| Compound | Space group | Case | Theory | Remark | Result |
|---|---|---|---|---|---|
| Y8RuIn2 | C2/m | - | r2SCAN | - | formation energy -0.33 eV per atom |
| Li2Ba2SbBi | P-6m2 | shear strain of +3% between the [0001] and [11-20] directions | PBEsol | doubtful | electron effective mass 0.32 electron masses |
| mullite-type Bi2Fe2Al2O9 | - | - | r²SCAN+U shifted to the HSE06 gap | - | onset of direct absorption at 1 per μm 4.16 eV; calculated onset above band gap 0.05 eV; onset of direct absorption at 10 per μm 4.38 eV; direct absorption at 589 nm 0.00 per μm; efficiency of an ideal solar cell 0.5 μm thick by direct absorption 0.0 % |
| Mg2ZnP2 | P3m1 | - | r2SCAN | - | magnetic moment 0.00 μB per atom |
| Ca3Ir4Ge4 | I-43m | - | PBEsol + spin-orbit coupling | - | phonon energy below which half of the resistivity at 77 K lies 10 meV |
| Fe2Ni3Cu | P4/mmm | -0.75% (110) biaxial strain | r2SCAN | - | magnetic moment 1.22 μB per atom |
| SrIn2S4 | Fddd | - | r²SCAN and r²SCAN+rVV10 | - | electronic permittivity 5.16; ionic permittivity 4.57; refractive index 2.27; birefringence 0.268; reflectance below the gap 0.151; electronic polarisability 25.0 Å³ per formula unit |
| Sr2In3Sn | Cm | - | r2SCAN | - | field gradient Vzz (Sn) 8.02 ×10²¹ V/m²; field gradient's asymmetry (Sn) 0.69 |
| amorphous InGaZnO4 | - | Au on In's site | HSE06 | this method failed its lab check; a learned potential made the glass | standard deviation over sites of the transition level above valence band (+1/0) 0.31 eV; standard deviation over sites of the transition level above valence band (0/-1) 0.25 eV; standard deviation over sites of the transition level above valence band (-1/-2) 0.32 eV; standard deviation over sites of the transition level above valence band (0/-2) 0.18 eV |
| Y5Rh2Au | I4/mcm | - | r2SCAN | - | magnetic moment 0.04 μB per atom |
| Zr2TaZn6 | P6/mmm | - | r2SCAN | - | interband ε2 (0.5 eV) 29; interband ε2 (0.75 eV) 27; interband ε2 (1 eV) 22; interband ε2 (1.25 eV) 20; interband ε2 (1.5 eV) 25; interband ε2 (2 eV) 19 |
| Ba4YBi3O12 | Im-3m | - | r2SCAN | - | absorption of a small sphere in water (400 to 700 nm) 9.3 μm²/μm³; absorption of a small sphere in water (700 to 1350 nm) 3.8 μm²/μm³ |
| As2S5 | Fdd2 | - | r²SCAN+rVV10 | - | magnetic moment 0.00 μB per atom |
| Ti2PdAu | P4/mmm | - | r2SCAN | - | interband ε2 (0.5 eV) 64; interband ε2 (0.75 eV) 34; interband ε2 (1 eV) 32; interband ε2 (1.25 eV) 26; interband ε2 (1.5 eV) 20; interband ε2 (2 eV) 14 |
| CdSc3N | Pm-3m | - | BLYP | - | lowest optical phonon at the zone centre (negative if imaginary) 125.4 cm⁻¹ |
| MgGaCrO4 | P4122 | - | r²SCAN+U | - | formation energy -2.56 eV per atom |